Simulation summary

Calculations on the 119Sn Mössbauer spectrum of Pd2Au2Sn (Imma) with r²SCAN yield an isomer shift against CaSnO3 or SnO2 (Sn) of 1.80 mm/s, a quadrupole splitting (Sn) of 0.72 mm/s, a field gradient Vzz (Sn) of -8.25 ×10²¹ V/m² and a field gradient's asymmetry (Sn) of 0.56.

Calculations on Sn-119 Mossbauer data on CaCo$_{4}$Sn$_{2}$Ge$_{4}$ (No. 121) with r²SCAN yield an isomer shift against CaSnO3 or SnO2 (Sn) of 1.88 mm/s, a quadrupole splitting (Sn) of -2.06 mm/s, a field gradient Vzz (Sn) of 24.5 ×10²¹ V/m² and a field gradient's asymmetry (Sn) of 0.28.